Calculated properties

PBE gives ordered Sc$_{0.5}$In$_{0.25}$Al$_{0.25}$N (Cmmm, orthorhombic) a unit cell volume (16 atoms) of 178.9 Å³.
r2SCAN predicts that CeNa2F6 (P321, #150) has a unit cell volume (Z = 1) of 112.3 Å³.
PBE gives C15 ZrMo$_{2}$ (Fd$\bar{3}$m, cubic) a unit cell volume of 441.2 Å³ and a number of atoms in the cell of 24.
rev-vdW-DF2 predicts that CdI2-type NiTe$_{2}$ has a unit cell volume (Z = 1) of 67.94 Å³ and a volume per atom of 22.65 Å³.
HSEsol+SOC predicts that MgZrIrRh (P$\bar{4}$2m, tetragonal) has a unit cell volume (Z = 4) of 251.9 Å³.
r2SCAN predicts that PbAl2O(BO3)2 (R32) has a unit cell volume (hexagonal axes) of 509.4 Å³ and a number of atoms in the cell of 36.
r2SCAN gives Ti$_{4}$In$_{2}$ON (P$\bar{3}$m1, trigonal) a unit cell volume (Z = 1) of 114.9 Å³.
r2SCAN gives Ba2NpNbO6 (C2/m) a unit cell volume (20 atoms) of 314.8 Å³.
r2SCAN gives Ca2MgAg3 (P63/mmc) a unit cell volume (12 atoms) of 272.9 Å³.
PET-OMat-S (machine-learned potential) predicts that PdAu$_{2}$ (Cmcm, orthorhombic) has a unit cell volume (Z = 4) of 203.7 Å³.
r2SCAN predicts that KInBiH (P3m1, trigonal) has a unit cell volume (4 atoms) of 117.1 Å³ and a volume per atom of 29.27 Å³.
LDA predicts that SrZrO$_{3}$ (R3m, rhombohedral) has a unit cell volume (hexagonal axes) of 204.9 Å³ and a number of atoms in the cell of 15.
vdW-DF-cx gives Tl$_{2}$BiF$_{5}$ (Fmm2, orthorhombic) a unit cell volume (32 atoms) of 636.8 Å³.
r2SCAN+rVV10 predicts that CsNaLa$_{2}$Th$_{5}$Sb$_{8}$ (P3m1, trigonal) has a unit cell volume (17 atoms) of 590.4 Å³ and a volume per atom of 34.73 Å³.
r2SCAN gives TiTcN$_{2}$ (Pmmn, orthorhombic) a unit cell volume (Z = 2) of 76.24 Å³.
r2SCAN gives RbAu (Cmcm, orthorhombic) a unit cell volume (Z = 4) of 288.1 Å³.
r2SCAN predicts that RbSnGe2As3 (Pnma) has a unit cell volume (Z = 4) of 825.4 Å³.
r2SCAN+rVV10 gives CsBr (F$\bar{4}$3m, cubic) a unit cell volume (Z = 4) of 527.4 Å³.
r2SCAN+rVV10 gives LaY$_{3}$Te$_{4}$ (Cmmm, orthorhombic) a unit cell volume of 481.8 Å³ and a number of atoms in the cell of 16.
HSE06 gives KLi2As (R-3m) a unit cell volume (hexagonal axes, 12 atoms) of 283.7 Å³ and a volume per atom of 23.65 Å³.
SevenNet-l3i5 (machine-learned potential) gives IrNiCu$_{4}$Ga$_{4}$ (P4mm, tetragonal) a unit cell volume of 133.1 Å³ and a number of formula units Z of 1.
r2SCAN predicts that Bi$_{3}$AlO (Pm$\bar{3}$m, cubic) has a unit cell volume (5 atoms) of 120.1 Å³.
r2SCAN gives BaPb3S4 (P4/mmm) a unit cell volume of 226.8 Å³ and a number of formula units Z of 1.
r2SCAN gives Mg$_{4}$ZrN$_{4}$ (P$\bar{1}$, triclinic) a unit cell volume of 230.2 Å³ and a number of atoms in the cell of 18.
SevenNet-l3i5 (machine-learned potential) gives Ba4MgZn3Ge4 (I-42m) a unit cell volume of 676.7 Å³ and a number of formula units Z of 2.
r2SCAN+rVV10 gives Hf$_{2}$SnSe$_{6}$ (C2/m, monoclinic) a unit cell volume of 472.7 Å³ and a number of formula units Z of 2.
r2SCAN+rVV10 predicts that Li$_{3}$CdAsSe (R$\bar{3}$m, rhombohedral) has a unit cell volume (hexagonal axes) of 693.0 Å³ and a number of formula units Z of 6.
MACE-MPA-0 (machine-learned potential) predicts that ordered Ga$_{0.75}$In$_{0.25}$P$_{0.75}$Sb$_{0.25}$ (Amm2, orthorhombic) has a unit cell volume (16 atoms) of 389.2 Å³ and a volume per atom of 24.32 Å³.
r2SCAN predicts that CaFe2HgAs2 (P4mm) has a unit cell volume (Z = 3) of 358.0 Å³.
PBEsol gives ordered Ga$_{2.5}$Al$_{0.5}$As$_{2}$Bi (P3m1, trigonal) a unit cell volume (12 atoms) of 306.0 Å³.
PBE predicts that LaCoTeO$_{6}$ (P$\bar{3}$1c, trigonal) has a unit cell volume of 238.7 Å³ and a number of formula units Z of 2.
r2SCAN predicts that Cs$_{4}$Na$_{2}$Tl$_{2}$Pb$_{7}$ (P1, triclinic) has a unit cell volume (15 atoms) of 681.3 Å³.